{"compound": "monoclinic C14H20O3S", "space_group": "#5", "method": "r²SCAN+rVV10", "average QTAIM atomic volume of C [Å3]": 10.0, "average QTAIM atomic volume of H [Å3]": 6.8, "average QTAIM atomic volume of O [Å3]": 16.6, "average QTAIM atomic volume of S [Å3]": 6.8}
{"compound": "monoclinic monostrontium ruthenate", "space_group": "#15", "method": "r2SCAN", "average QTAIM atomic volume of Sr [Å3]": 17.3, "average QTAIM atomic volume of Ru [Å3]": 11.4, "average QTAIM atomic volume of O [Å3]": 13.6}